First-principles data

revPBE run on Sm2Mn3Sb4S12 (No. 12) (remark: in its own antiferromagnetic order; 4f moments left out) finished: magnetic moment = 0.00 μB per formula unit
PBEsol run on FeCoPt2 (No. 47) (remark: another spin order may be lower) finished: magnetic moment = 5.50 μB per formula unit
r2SCAN+rVV10 run on Cs2RbAu3As2 (No. 166) finished: magnetic moment = 0.00 μB per formula unit
LDA run on TiNiAl2 (No. 225) finished: magnetic moment = 0.00 μB per formula unit
WC run on Mn2CuCoSe4 (P-42m) (remark: doubtful; another spin order may be lower) finished: magnetic moment = 6.00 μB per formula unit
r²SCAN run on ScHf6N (No. 15) finished: magnetic moment = 0.00 μB per formula unit
r²SCAN run on TiSi2 (I4/mmm) finished: magnetic moment = 0.00 μB per formula unit
r2SCAN+rVV10 run on GeP (No. 123) finished: magnetic moment = 0.00 μB per formula unit
PBE run on Hf3N4 (P2/m) finished: magnetic moment = 0.00 μB per formula unit
LDA run on VGeO4 (No. 109) (remark: other calculations of this phase find no net moment) finished: magnetic moment = 1.00 μB per formula unit
PBE+U run on Eu2Mn2CoSi5 (No. 72) (remark: another spin order may be lower) finished: magnetic moment = 10.08 μB per formula unit
r²SCAN run on ZrSi2-type HfSi2 finished: magnetic moment = 0.00 μB per formula unit